Calculated properties

| crystal | symmetry | functional | remark | result |
|---|---|---|---|---|
| AgCu₄Al₅ | C2/m, #12 | r²SCAN | - | cell volume 289.2 Å³; number of atoms in the cell 20; volume per atom 14.46 Å³ |
| tetragonal SrZrO3 | I4/mcm | PET-MAD-S 1.6+D3(BJ) (machine-learned potential) | - | unit cell volume 275.0 Å³; number of formula units Z 4; volume per atom 13.75 Å³ |
| SrNi₃CuZn | P-6m2, #187 | r²SCAN | - | unit cell volume 89.52 Å³; number of formula units Z 1; volume per atom 14.92 Å³ |
| Ba₂ScRuO₆ | Fm-3m, #225 | LDA | not the ground state; doubtful | unit cell volume 513.3 Å³; number of atoms in the cell 40; volume per atom 12.83 Å³ |
| Ca₄Ag₃Sn | Pm, #6 | r²SCAN | - | conventional cell volume (8 atoms) 220.9 Å³; volume per atom 27.61 Å³ |
| Ir4Sb4SeS3 | R3 | GGA-PBEsol | - | volume of the conventional unit cell (hexagonal axes) 670.2 Å³; number of formula units Z 3; volume per atom 18.62 Å³ |
| AgAlW₂O₈ | C2/c, #15 | PET-MAD-S 1.6 (machine-learned potential) | - | unit cell volume (48 atoms) 537.8 Å³; volume per atom 11.20 Å³ |
| Sc₃RuCl₄ | I4/m, #87 | r2SCAN+rVV10 | - | unit cell volume 1635 Å³; number of atoms in the cell 64 |
| RbNa₂CuS₂ | I4/mmm, #139 | GGA-PBEsol | - | unit cell volume (12 atoms) 320.4 Å³ |
| Na2PbF6 | P-31m | r2SCAN+rVV10 | - | unit-cell volume 125.5 Å³; number of atoms in the cell 9 |
| TaMoCo₄ | F-43m, #216 | GGA-PBEsol | - | conventional cell volume (Z = 4) 287.0 Å³ |
| RbCoP₃O₉ | P-6c2, #188 | PBE+U | - | conventional cell volume (28 atoms) 400.7 Å³ |